Calculated properties

formula; space group; method; result
Co2BeGe; Fm-3m; DFT (r2SCAN); conventional cell volume (Z = 4) 162.1 Å³
NiScPa2S5; Cmc21; DFT (r2SCAN); unit-cell volume (36 atoms) 671.8 Å³
Ti4Cu5Ni; P4/mmm; DFT (PBE); cell volume V (10 atoms) 139.8 Å³
In3GaSb2As2; Amm2; optPBE-vdW; "cell volume 537.4 Å³; number of formula units Z 2"